Co-Rh-Ir compound CoRh2Ir9 (P4/mmm, No. 123) by r2SCAN → Drude plasma frequency 5.09 eV, root mean square (RMS) electron velocity on the Fermi surface 3.77 ×10⁵ m/s, ρ0λ product 7.96 ×10⁻¹⁶ Ω m², minimum plasma frequency 4.48 eV, maximum Drude plasma frequency 5.37 eV, ρ × λ (best axis) 7.35 ×10⁻¹⁶ Ω m²
CuLa2SbS6 (P2_1/c, No. 14) by r2SCAN → Drude plasma frequency 0.46 eV, root mean square (RMS) electron velocity on the Fermi surface 2.06 ×10⁵ m/s, ρ0λ product 585 ×10⁻¹⁶ Ω m², minimum plasma frequency 0.27 eV, maximum Drude plasma frequency 0.55 eV, ρ × λ (best axis) 471 ×10⁻¹⁶ Ω m²
La-Ag-In compound La2Ag6In (P-3m1, No. 164) by r2SCAN → Drude plasma frequency 3.79 eV, root mean square (RMS) electron velocity on the Fermi surface 4.96 ×10⁵ m/s, ρ0λ product 18.7 ×10⁻¹⁶ Ω m², minimum plasma frequency 3.60 eV, maximum Drude plasma frequency 4.15 eV, ρ × λ (best axis) 17.8 ×10⁻¹⁶ Ω m²
Rb2Al2Sb3 (C2/m) by r2SCAN+rVV10 → Drude plasma frequency 1.81 eV, root mean square (RMS) electron velocity on the Fermi surface 4.58 ×10⁵ m/s, ρ0λ product 73.1 ×10⁻¹⁶ Ω m², minimum plasma frequency 0.23 eV, maximum Drude plasma frequency 3.06 eV, ρ × λ (best axis) 26.0 ×10⁻¹⁶ Ω m²
TiNbC (titanium niobium carbide) (P3m1, No. 156) by r2SCAN → Drude plasma frequency 3.07 eV, root mean square (RMS) electron velocity on the Fermi surface 3.00 ×10⁵ m/s, ρ0λ product 16.6 ×10⁻¹⁶ Ω m², minimum plasma frequency 3.02 eV, maximum Drude plasma frequency 3.09 eV, ρ × λ (best axis) 16.0 ×10⁻¹⁶ Ω m²
orthorhombic osmium diboride by r2SCAN → Drude plasma frequency 4.62 eV, root mean square (RMS) electron velocity on the Fermi surface 6.37 ×10⁵ m/s, ρ0λ product 15.5 ×10⁻¹⁶ Ω m², minimum plasma frequency 4.28 eV, maximum Drude plasma frequency 5.05 eV, ρ × λ (best axis) 12.7 ×10⁻¹⁶ Ω m²
TbPtP (P-6m2) by r2SCAN → Drude plasma frequency 4.18 eV, root mean square (RMS) electron velocity on the Fermi surface 5.84 ×10⁵ m/s, ρ0λ product 18.0 ×10⁻¹⁶ Ω m², minimum plasma frequency 4.13 eV, maximum Drude plasma frequency 4.21 eV, ρ × λ (best axis) 15.6 ×10⁻¹⁶ Ω m²
Fe-Ir-Pt compound Fe6IrPt5 (Immm, No. 71) by r2SCAN → Drude plasma frequency 3.37 eV, root mean square (RMS) electron velocity on the Fermi surface 4.10 ×10⁵ m/s, ρ0λ product 18.9 ×10⁻¹⁶ Ω m², minimum plasma frequency 2.68 eV, maximum Drude plasma frequency 4.37 eV, ρ × λ (best axis) 11.2 ×10⁻¹⁶ Ω m²
Sr-Pt-Zn-Al compound Sr2Pt2ZnAl (Ibam, No. 72) by r2SCAN → Drude plasma frequency 4.02 eV, root mean square (RMS) electron velocity on the Fermi surface 5.70 ×10⁵ m/s, ρ0λ product 18.5 ×10⁻¹⁶ Ω m², minimum plasma frequency 1.84 eV, maximum Drude plasma frequency 4.80 eV, ρ × λ (best axis) 13.1 ×10⁻¹⁶ Ω m²
Zr-Ta-Fe compound ZrTaFe2 (P4/mmm, No. 123) by r2SCAN → Drude plasma frequency 3.62 eV, root mean square (RMS) electron velocity on the Fermi surface 3.35 ×10⁵ m/s, ρ0λ product 13.6 ×10⁻¹⁶ Ω m², minimum plasma frequency 3.43 eV, maximum Drude plasma frequency 3.71 eV, ρ × λ (best axis) 13.2 ×10⁻¹⁶ Ω m²
Ag2BiGeSe4 (Pmn21) by r2SCAN+rVV10 → Drude plasma frequency 2.30 eV, root mean square (RMS) electron velocity on the Fermi surface 4.67 ×10⁵ m/s, ρ0λ product 49.1 ×10⁻¹⁶ Ω m², minimum plasma frequency 0.59 eV, maximum Drude plasma frequency 3.54 eV, ρ × λ (best axis) 22.4 ×10⁻¹⁶ Ω m²
La3Au9Sn2 (Immm) by r2SCAN → Drude plasma frequency 3.46 eV, root mean square (RMS) electron velocity on the Fermi surface 4.85 ×10⁵ m/s, ρ0λ product 21.2 ×10⁻¹⁶ Ω m², minimum plasma frequency 2.86 eV, maximum Drude plasma frequency 4.19 eV, ρ × λ (best axis) 15.0 ×10⁻¹⁶ Ω m²
RhInSbO6 (P-31c, No. 163) by r2SCAN → Drude plasma frequency 1.16 eV, root mean square (RMS) electron velocity on the Fermi surface 1.38 ×10⁵ m/s, ρ0λ product 54.2 ×10⁻¹⁶ Ω m², minimum plasma frequency 0.88 eV, maximum Drude plasma frequency 1.28 eV, ρ × λ (best axis) 48.5 ×10⁻¹⁶ Ω m²
LaMg2Ni2 (C2/m) by r2SCAN → Drude plasma frequency 3.92 eV, root mean square (RMS) electron velocity on the Fermi surface 4.49 ×10⁵ m/s, ρ0λ product 15.2 ×10⁻¹⁶ Ω m², minimum plasma frequency 3.37 eV, maximum Drude plasma frequency 4.31 eV, ρ × λ (best axis) 13.2 ×10⁻¹⁶ Ω m²
Mg-Ni-Ga compound Mg4NiGa (I4/mcm, No. 140) by r2SCAN → Drude plasma frequency 5.53 eV, root mean square (RMS) electron velocity on the Fermi surface 7.52 ×10⁵ m/s, ρ0λ product 12.9 ×10⁻¹⁶ Ω m², minimum plasma frequency 5.15 eV, maximum Drude plasma frequency 5.71 eV, ρ × λ (best axis) 12.3 ×10⁻¹⁶ Ω m²
Mg2GaAl3 (R-3m) by r2SCAN → Drude plasma frequency 8.11 eV, root mean square (RMS) electron velocity on the Fermi surface 11.5 ×10⁵ m/s, ρ0λ product 8.92 ×10⁻¹⁶ Ω m², minimum plasma frequency 7.86 eV, maximum Drude plasma frequency 8.58 eV, ρ × λ (best axis) 8.14 ×10⁻¹⁶ Ω m²